Simulation summary

We ran DD-RSH-CAM on the S vacancy in orpiment (As₂S₃) [P2₁/c, no. 14] (atomic position 4e: 0.39, 0.62, 0.9) (remark: further charges may be stable) and found that its (2+/0) defect level above the top of the valence band is 0.73 eV, its (2+/0) defect level below the bottom of the conduction band is 2.30 eV, its (0/2-) defect level above the top of the valence band is 2.48 eV and its (0/2-) defect level below the bottom of the conduction band is 0.55 eV.

We ran r2SCAN meta-GGA on Ta incorporated on the Hf sublattice next to Ba incorporated on the Hf sublattice in monoclinic HfO₂ (remark: the host may rearrange around Ba_Hf–Ta_Hf(+2); a lower state of Ba_Hf–Ta_Hf(+2) may be missing; the host may rearrange around Ba_Hf–Ta_Hf(+1)) and found that its (2+/+) defect level above the top of the valence band is -0.08 eV.

We ran DD-RSH-CAM on the O vacancy in Al₁₀ZnO₁₆ [R3m, no. 160] (crystallographic site 9b, atomic coordinates (0.19, 0.81, 0.02)) (remark: further charges may be stable) and found that its (2+/+) defect level above the top of the valence band is 4.58 eV, its (2+/+) defect level below the bottom of the conduction band is 3.92 eV, its (+/0) defect level above the top of the valence band is 5.01 eV and its donor ionization energy (+/0) is 3.50 eV.

We ran r2SCAN+rVV10 with HSE06 band edges on Cl on S's site in Sb2S3 [P-1] (site 2i at 0.06 0.09 0.38) (remark: further charges may be stable) and found that its (+/-) defect level above the top of the valence band is 1.53 eV and its (+/-) defect level below the bottom of the conduction band is 0.91 eV.

When N incorporated on the O sublattice in palmierite-type Ba₃P₂O₈ (Wyckoff position 18h (0.15, 0.85, 0.57)) is calculated with HSE06 hybrid DFT, the (+/0) defect level above the top of the valence band is 1.17 eV, the donor ionization energy (+/0) is 5.83 eV, the acceptor ionization energy (0/-) is 2.76 eV and the (0/-) defect level below the bottom of the conduction band is 4.24 eV.

We ran HSE06 hybrid DFT on Li on Cd's site in Cd3ZnTe4 [P-43m] and found that its acceptor ionization energy (0/-) is 0.08 eV and its (0/-) defect level below the bottom of the conduction band is 1.63 eV.

We ran r2SCAN with HSE06 band edges on an O interstitial in Ga₆Sr₅O₁₄ [P2₁/c, no. 14] and found that its (+/0) defect level above the top of the valence band is 0.94 eV, its donor ionization energy (+/0) is 3.82 eV, its (0/2-) defect level above the top of the valence band is 2.66 eV and its (0/2-) defect level below the bottom of the conduction band is 2.11 eV.

When C on Sb's site in RhSb2 [P21/c] (site 4e at 0.16 0.14 0.83) is calculated with r2SCAN with HSE06 band edges, the (+/0) defect level above the top of the valence band is 0.11 eV and the donor ionization energy (+/0) is 0.01 eV.

When N on O's site in ZrSi2O6 [C2/c] (site 8f at 0.12 0.06 0.64) is calculated with HSE06 hybrid DFT, the (+/0) defect level above the top of the valence band is 1.03 eV, the donor ionization energy (+/0) is 5.76 eV, the acceptor ionization energy (0/-) is 2.60 eV and the (0/-) defect level below the bottom of the conduction band is 4.18 eV.

When a Ta-on-Ag antisite in Ta₄Ag₂O₁₁ [R3̄c, no. 167] is calculated with HSE06 hybrid DFT, the (4+/3+) defect level above the top of the valence band is 3.40 eV, the (4+/3+) defect level below the bottom of the conduction band is 0.73 eV, the (3+/2+) defect level above the top of the valence band is 4.07 eV and the (3+/2+) defect level below the bottom of the conduction band is 0.06 eV.

When Ba vacancy in BaAg2SnSeS3 [P1] is calculated with HSE06 hybrid DFT, the acceptor ionization energy (0/-) is 0.04 eV, the (0/-) defect level below the bottom of the conduction band is 1.17 eV, the (-/2-) defect level above the top of the valence band is 0.17 eV and the (-/2-) defect level below the bottom of the conduction band is 1.04 eV.

When N on S's site in Mg5Se4S [Immm] is calculated with HSE06 hybrid DFT (remark: further charges may be stable), the (+/0) defect level above the top of the valence band is 0.03 eV, the donor ionization energy (+/0) is 2.67 eV, the acceptor ionization energy (0/-) is 0.03 eV and the (0/-) defect level below the bottom of the conduction band is 2.67 eV.

We ran HSE06 hybrid DFT on the Si vacancy next to As incorporated on the Si sublattice in alpha-quartz SiO₂ [P3₂21, no. 154] (remark: As_Si–v_Si(-1) has rearranged away from the named sites; the host may rearrange around As_Si–v_Si(-1); As_Si–v_Si(-3) may not be converged) and found that its (-/3-) defect level above the top of the valence band is 5.18 eV and its (-/3-) defect level below the bottom of the conduction band is 2.61 eV.

When S on N's site next to Si on Al's site in wurtzite AlN [P63mc] is calculated with HSE06 hybrid DFT (remark: at or just beyond a band edge in HSE06), the (0/2-) defect level above the top of the valence band is 5.91 eV and the (0/2-) defect level below the bottom of the conduction band is -0.31 eV.

We ran HSE06 hybrid DFT on the O vacancy in Sm₂O₂CN₂ [P3̄m1, no. 164] (remark: further charges may be stable; 4f levels left out) and found that its (2+/+) defect level above the top of the valence band is 2.64 eV, its (2+/+) defect level below the bottom of the conduction band is 2.41 eV, its (+/0) defect level above the top of the valence band is 3.56 eV, its donor ionization energy (+/0) is 1.49 eV, its acceptor ionization energy (0/-) is 4.65 eV and its (0/-) defect level below the bottom of the conduction band is 0.40 eV.

When the Te vacancy in ordered Mg₀.₅Cd₀.₅Te [I4̄2d, no. 122] is calculated with HSE06 hybrid DFT, the (2+/0) defect level above the top of the valence band is 1.30 eV, the (2+/0) defect level below the bottom of the conduction band is 1.15 eV, the (0/2-) defect level above the top of the valence band is 2.25 eV and the (0/2-) defect level below the bottom of the conduction band is 0.20 eV.

When the O vacancy in Sr₂TiO₉P₂ [Cc, no. 9] (Wyckoff position 4a (0.0, 0.21, 0.0)) is calculated with r2SCAN with HSE06 band edges (remark: further charges may be stable), the (2+/+) defect level above the top of the valence band is 3.33 eV and the (2+/+) defect level below the bottom of the conduction band is 1.21 eV.

When Ag vacancy in Ba2AgSi3 [Fddd] is calculated with HSE06 hybrid DFT, the acceptor ionization energy (0/-) is 0.00 eV and the (0/-) defect level below the bottom of the conduction band is 0.17 eV.

When the Ta vacancy in TaCu₃Te₄ [P4̄3m, no. 215] is calculated with HSE06 hybrid DFT (remark: further charges may be stable), the (+/0) defect level above the top of the valence band is 0.06 eV, the donor ionization energy (+/0) is 1.66 eV, the acceptor ionization energy (0/-) is 0.60 eV, the (0/-) defect level below the bottom of the conduction band is 1.12 eV, the (-/2-) defect level above the top of the valence band is 1.08 eV and the (-/2-) defect level below the bottom of the conduction band is 0.64 eV.

When an O interstitial in Ca₂GeO₄ [Pnma, no. 62] is calculated with r2SCAN with HSE06 band edges, the (-/2-) defect level above the top of the valence band is 3.23 eV and the (-/2-) defect level below the bottom of the conduction band is 2.24 eV.

When an Al-on-Ca antisite in Al₂CaTe₄ [P4/nbm, no. 125] is calculated with HSE06 hybrid DFT (remark: further charges may be stable), the (+/-) defect level above the top of the valence band is 0.84 eV and the (+/-) defect level below the bottom of the conduction band is 1.14 eV.

When N on O's site in Ba2NdSbO6 [R-3] is calculated with DD-RSH-CAM (remark: further charges may be stable; 4f levels left out), the acceptor ionization energy (0/-) is 3.39 eV and the (0/-) defect level below the bottom of the conduction band is 3.74 eV.

When Sb incorporated on the Ge sublattice in MgGeN₂ [Cm, no. 8] (Wyckoff position 2a (0.5, 0, 0.51)) is calculated with DD-RSH-CAM (remark: further charges may be stable), the (+/0) defect level above the top of the valence band is 2.99 eV, the donor ionization energy (+/0) is 0.40 eV, the acceptor ionization energy (0/-) is 3.22 eV and the (0/-) defect level below the bottom of the conduction band is 0.18 eV.

We ran DD-RSH-CAM on an Ag interstitial in Ag₂GeS₃ [Cmc2₁, no. 36] and found that its (+/-) defect level above the top of the valence band is 1.89 eV and its (+/-) defect level below the bottom of the conduction band is 0.17 eV.

When Co incorporated on the Cu sublattice in Cu₂BaGeS₄ [P3₁21, no. 152] is calculated with r2SCAN with HSE06 band edges (remark: further charges may be stable), the (+/0) defect level above the top of the valence band is 0.94 eV, the donor ionization energy (+/0) is 1.45 eV, the acceptor ionization energy (0/-) is 2.30 eV and the (0/-) defect level below the bottom of the conduction band is 0.09 eV.

When the B vacancy in Ba₄B₂ON₄ [Cmce, no. 64] is calculated with r2SCAN with HSE06 band edges, the acceptor ionization energy (0/-) is 2.96 eV, the (0/-) defect level below the bottom of the conduction band is 1.05 eV, the (-/3-) defect level above the top of the valence band is 3.05 eV and the (-/3-) defect level below the bottom of the conduction band is 0.95 eV.

When the Mg vacancy in T2-Al₂MgC₂ is calculated with r2SCAN with HSE06 band edges (remark: further charges may be stable), the acceptor ionization energy (0/-) is 0.02 eV, the (0/-) defect level below the bottom of the conduction band is 2.47 eV, the (-/2-) defect level above the top of the valence band is 0.09 eV and the (-/2-) defect level below the bottom of the conduction band is 2.40 eV.

We ran r2SCAN with HSE06 band edges on the Si vacancy in CdCu₂SiTe₂S₂ [Fmm2, no. 42] (remark: further charges may be stable) and found that its (2+/+) defect level above the top of the valence band is 0.22 eV and its (2+/+) defect level below the bottom of the conduction band is 0.95 eV.

We ran r2SCAN with HSE06 band edges on H in an interstitial position in SrS₂C₂N₂ [C2/c, no. 15] and found that its (+/0) defect level above the top of the valence band is 2.30 eV, its donor ionization energy (+/0) is 2.71 eV, its acceptor ionization energy (0/-) is 2.58 eV and its (0/-) defect level below the bottom of the conduction band is 2.43 eV.

We ran r2SCAN with HSE06 band edges on Al incorporated on the Ge sublattice in wurtzite-derived CdGeN₂ (remark: further charges may be stable) and found that its acceptor ionization energy (0/-) is 0.58 eV and its (0/-) defect level below the bottom of the conduction band is 1.68 eV.

When Si on Sc's site next to a vacancy of O in cubic Sc2O3 [Ia-3] is calculated with r2SCAN meta-GGA, the (3+/2+) defect level above the top of the valence band is 2.90 eV, the (2+/+) defect level above the top of the valence band is 3.37 eV, the (+/-) defect level above the top of the valence band is 3.95 eV and the (-/3-) defect level above the top of the valence band is 4.41 eV.

We ran r2SCAN with HSE06 band edges on Li incorporated on the Mg sublattice in ordered Mg₀.₅Cd₀.₅O [Cm, no. 8] (Wyckoff position 2a (0, 0, 0)) and found that its acceptor ionization energy (0/-) is 0.88 eV and its (0/-) defect level below the bottom of the conduction band is 1.54 eV.